Computed values

Calculations on triclinic Cr8FeMg3O16 in P1 with r2SCAN+U yield an E(VB) − E(VB−1) in the spin channel of the valence-band maximum of 0.75 eV.
With r2SCAN+U, we obtain for tetragonal BaFeLaO4 in I4mm an E(VB) − E(VB−1) in the spin channel of the valence-band maximum of 0.10 eV.
Calculations on triclinic FeGa3La4O12 in P-1 with r2SCAN+U yield an E(VB) − E(VB−1) in the spin channel of the valence-band maximum of 0.00 eV.
Calculations on orthorhombic AlS5Sr2Ti in Cmc2_1 with DFT (r2SCAN) yield an E(VB) − E(VB−1) in the spin channel of the valence-band maximum of 1.72 eV.